DFT results

Task: estimate the HSE result for Co on Zn's site in ZnTa2O6 in P42/mnm.
Answer: transition level above valence band (+2/+1) 0.19 eV, transition level below conduction band (+2/+1) 4.28 eV, transition level above valence band (+1/0) 1.12 eV, transition level below conduction band (+1/0) 3.35 eV, transition level above valence band (0/-1) 4.44 eV and transition level below conduction band (0/-1) 0.03 eV

Q: What does r²SCAN give for Co6 Ge4 Pt1 in P3m1?
A: The calculated band gap is 0.00 eV.

Task: estimate the r²SCAN result for Hf2Co6B in Fm-3m.
Answer: elastic constant (C11) 321 GPa, elastic constant (C12) 173 GPa and elastic constant (C44) 122 GPa

Task: estimate the r2SCAN with HSE06 band edges result for interstitial O (O_i) in Bi12 O20 Sn1 in I23 (remark: further charges may be stable).
Answer: transition level above valence band (+2/0) 1.03 eV, transition level below conduction band (+2/0) 2.48 eV, transition level above valence band (0/-2) 1.52 eV and transition level below conduction band (0/-2) 2.00 eV

Q: What does r²SCAN give for Pb3 S3 Se1 Zn1 in R3m?
A: The lowest optical phonon at the zone centre (negative if imaginary) is -50.40 cm⁻¹.

Q: What does strained cells' levels (r2SCAN, without spin-orbit coupling) give for SrSnBr4 in C2/m?
A: The electrons' deformation potential is 1.9 eV.

Task: estimate the HSE result for CH14CoN11O7 in I4_1md.
Answer: calculated least direct gap 3.60 eV and calculated band gap with spin-orbit coupling 3.60 eV

Q: What does GGA-PBEsol give for Ti4N3 in I4/mmm?
A: The lowest optical phonon at the zone centre (negative if imaginary) is 232.4 cm⁻¹, the resistivity from phonons at 300 K (in the basal plane) is 28.40 μΩ cm, the resistivity from phonons at 300 K (along c) is 38.58 μΩ cm, the electron-phonon coupling constant λ is 0.442 and the electrons' mean free path at 300 K is 4.785 nm.